Calculated properties

TiTaSi (P4/nmm) by HSE06 => unit-cell volume (Z = 2) 98.35 Å³, volume per atom 16.39 Å³
HfLi3NaS4 (P-43m) by MACE-MPA-0 (machine-learned potential) => unit-cell volume (9 atoms) 226.9 Å³
αII-VO5P by r²SCAN+rVV10 => unit-cell volume 157.6 Å³, number of formula units Z 2
ScB12H12 (C2/c) by r2SCAN => unit-cell volume (100 atoms) 944.0 Å³
Mo2C (I4/mcm) by HSE06 => unit-cell volume (12 atoms) 137.9 Å³
Sr6SiGeO2 (Imm2) by PBE => unit-cell volume 524.4 Å³, number of formula units Z 2, volume per atom 26.22 Å³
NiTeO4 (P21/c) by r²SCAN+U+rVV10 => unit-cell volume 130.8 Å³, number of formula units Z 2, volume per atom 10.90 Å³
NiLaO3 (Pnma) by r2SCAN => unit-cell volume 225.6 Å³, number of formula units Z 4, volume per atom 11.28 Å³